DFT results

Within DFT (r2SCAN), Hf$_5$BN$_4$ (I4/m, no. 87) (at a pressure of 1.5 GPa) is found to have a lowest ω$_{opt}$(Γ) (< 0 if imaginary) of 126.0 cm⁻¹.
zirconium tungsten nitride (ZrWN$_2$) (P$\bar{6}$, no. 174) was studied in PET-MAD-S 1.6 (machine-learned potential), where its lowest ω$_{opt}$(Γ) (< 0 if imaginary) equals 138.3 cm⁻¹.
SnCd$_3$S$_2$Se$_2$ (Cmmm, no. 65) was studied in DFT (r2SCAN), where its lowest ω$_{opt}$(Γ) (< 0 if imaginary) equals 30.51 cm⁻¹.
Within PET-MAD-S 1.6 (machine-learned potential), ordered Mo$_{0.5}$W$_{0.5}$Au$_4$ (Cmmm, no. 65) is found to have a lowest ω$_{opt}$(Γ) (< 0 if imaginary) of -36.95 cm⁻¹.
Within MACE-MPA-0 (machine-learned potential), Pb3Sc4O9 (R-3) (on the lattice of Ba3Sc4O9) is found to have a lowest ω$_{opt}$(Γ) (< 0 if imaginary) of -125.1 cm⁻¹.
Sr$_2$Li$_2$PSb (P$\bar{6}$m2, no. 187) was studied in PET-OMat-S (machine-learned potential), where its lowest ω$_{opt}$(Γ) (< 0 if imaginary) equals 81.28 cm⁻¹.
Al$_4$N$_3$P (Pm, no. 6) (+3% biaxial strain in (001), no Poisson relaxation) was studied in DFT (PBEsol), where its lowest ω$_{opt}$(Γ) (< 0 if imaginary) equals 159.7 cm⁻¹.
zinc silver silicide (Zn$_5$AgSi) (P4/mmm, no. 123) was studied in HISS, where its lowest ω$_{opt}$(Γ) (< 0 if imaginary) equals 80.55 cm⁻¹.
La2Ba2S3OCl2 (Pm) was studied in DFT (r2SCAN), where its lowest ω$_{opt}$(Γ) (< 0 if imaginary) equals -92.40 cm⁻¹, its relative permittivity ε$_r$ (electronic contribution, averaged over directions) equals 3.715 and its polarization-averaged long-wavelength refractive index equals 1.927.
2H-MoTe2 (P63/mmc) (+1.2% shear strain between [11-20] and [0001]) was studied in r2SCAN+rVV10, where its lowest ω$_{opt}$(Γ) (< 0 if imaginary) equals 23.41 cm⁻¹.
Within DFT (PBEsol), TaIr$_2$Cu intermetallic (I4/mmm, no. 139) (biaxial ε$_∥$ = -0.8%, (001) plane) is found to have a lowest ω$_{opt}$(Γ) (< 0 if imaginary) of 135.2 cm⁻¹.
D03 Fe$_3$Ge (biaxial ε$_∥$ = +3%, (110) plane) was studied in DFT (PBEsol), where its lowest ω$_{opt}$(Γ) (< 0 if imaginary) equals 189.0 cm⁻¹.
Within DFT (r2SCAN), Pb$_2$GeTe$_2$F$_2$ (P$\bar{4}$m2, no. 115) is found to have a lowest ω$_{opt}$(Γ) (< 0 if imaginary) of -27.17 cm⁻¹.
Within MACE-MPA-0 (machine-learned potential), Ga$_5$N$_2$As$_3$ (R3m, no. 160) (at a pressure of 6 GPa) is found to have a lowest ω$_{opt}$(Γ) (< 0 if imaginary) of 38.24 cm⁻¹.
Within Stillinger-Weber (force field), Zn$_3$Hg$_2$Se$_4$Te (R3m, no. 160) is found to have a lowest ω$_{opt}$(Γ) (< 0 if imaginary) of 31.02 cm⁻¹.
cadmium mercury oxide (Cd$_2$HgO$_3$) (R$\bar{3}$m, no. 166) was studied in DFT (PBEsol), where its lowest ω$_{opt}$(Γ) (< 0 if imaginary) equals 65.12 cm⁻¹.
Within DFT (r2SCAN), Ga$_5$N$_3$As$_2$ (R3m, no. 160) (at a pressure of 7.5 GPa) is found to have a lowest ω$_{opt}$(Γ) (< 0 if imaginary) of 43.68 cm⁻¹.
Within DFT (PBEsol), Sr$_6$Se$_3$TeS$_2$ (C2/m, no. 12) (cell parameters taken from Ba$_6$Se$_3$TeS$_2$) is found to have a lowest ω$_{opt}$(Γ) (< 0 if imaginary) of 26.90 cm⁻¹.
When Zn0.8Cd0.2S (alloy) is measured, the electronic permittivity is 5.1 (infrared reflection). Within DFT (PBEsol), ordered Zn$_{0.8}$Cd$_{0.2}$S (I$\bar{4}$m2, no. 119) is found to have a lowest ω$_{opt}$(Γ) (< 0 if imaginary) of 51.15 cm⁻¹, a relative permittivity ε$_r$ (electronic contribution, averaged over directions) of 6.184, an average lattice thermal conductivity at 300 K of 14.06 W/(m K), a κ$_L$ perpendicular to c at 300 K of 15.72 W/(m K), a Tr(κ$_L$)/3 at 300 K with zero isotopic mass variance of 15.01 W/(m K) and a polarization-averaged long-wavelength refractive index of 2.487.
Ga$_4$PAsSb$_2$ (Pmm2, no. 25) was studied in AM05, where its lowest ω$_{opt}$(Γ) (< 0 if imaginary) equals 55.96 cm⁻¹.
Within SevenNet-0 (machine-learned potential), Sc$_3$Au$_2$Zn$_2$In$_2$ intermetallic (Cm, no. 8) is found to have a lowest ω$_{opt}$(Γ) (< 0 if imaginary) of 28.98 cm⁻¹.
When unstrained ZnAl2O4 (spinel, Fd-3m) is measured, the refractive index is 1.805 (at 589 nm, artificial). Within DFT (r2SCAN), ZnAl2O4 spinel (Fd-3m) (-1% biaxial strain in the (110) plane) is found to have a lowest ω$_{opt}$(Γ) (< 0 if imaginary) of 194.3 cm⁻¹, a relative permittivity ε$_r$ (electronic contribution, averaged over directions) of 3.212 and a polarization-averaged long-wavelength refractive index of 1.792.
Ga$_2$Al$_2$AsBi$_3$ (P3m1, no. 156) was studied in DFT (PBEsol) (remark: metallic, and in good metals electrons carry most of the heat; the lattice part leaves out scattering by electrons, so may be too high), where its lowest ω$_{opt}$(Γ) (< 0 if imaginary) equals 26.21 cm⁻¹, its average lattice thermal conductivity at 300 K equals 5.722 W/(m K), its κ$_L$ perpendicular to c at 300 K equals 6.162 W/(m K) and its Tr(κ$_L$)/3 at 300 K with zero isotopic mass variance equals 5.736 W/(m K).
zircon-type gadolinium arsenate ([110], [001] shear strain component = +3.38%) was studied in DFT (PBEsol), where its lowest ω$_{opt}$(Γ) (< 0 if imaginary) equals 81.06 cm⁻¹.